AgCaPd (Imma)
functional: optB88-vdW
cell volume: 247.2 Å³
number of atoms in the cell: 12

Sc5Sn3 (P63/mcm)
functional: PBEsol
cell volume: 362.9 Å³
number of formula units Z: 2

TlAl7Cr7GeSb8O48 (Cmm2)
functional: r2SCAN+U
cell volume: 1464 Å³
number of atoms in the cell: 144

F6MnScTl (P312)
functional: r2SCAN+U
cell volume: 159.6 Å³
number of formula units Z: 1

AlHfVO6 (P212121)
functional: r2SCAN
cell volume: 353.5 Å³
number of formula units Z: 4

O4SrY (Cm)
functional: r2SCAN
cell volume: 175.9 Å³
number of atoms in the cell: 12
volume per atom: 14.66 Å³

GaIn4Sb5 (Imm2)
functional: PBEsol
cell volume: 667.2 Å³
number of formula units Z: 2
volume per atom: 33.36 Å³

Nb2Mo3O14 (Cm)
functional: r2SCAN
cell volume (38 atoms): 534.7 Å³

Br2K3N4Na (Cm)
functional: PBEsol
cell volume: 464.5 Å³
number of formula units Z: 2

As3Cd2CsMg2 (P4mm)
functional: WC
cell volume: 212.7 Å³
number of atoms in the cell: 8

Zr3N2 (R3m)
functional: PBEsol
cell volume (hexagonal axes, 15 atoms): 212.9 Å³

AlSb (F-43m)
functional: optB88-vdW
cell volume (Z = 4): 244.8 Å³

HfS3Se3Zr (Pm)
functional: PBE+D3(BJ)
cell volume: 172.3 Å³
number of formula units Z: 1

CaEuTi2O6 (I-42m)
functional: MACE-MPA-0 (machine-learned potential)
cell volume: 237.6 Å³
number of atoms in the cell: 20

CuCN (R3m)
functional: PET-MAD-S 1.6+D3(BJ) (machine-learned potential)
cell volume (hexagonal axes, Z = 3): 141.2 Å³

CoIn2Na3O6 (C2/m)
functional: PET-MAD-S 1.6 (machine-learned potential)
cell volume (24 atoms): 271.6 Å³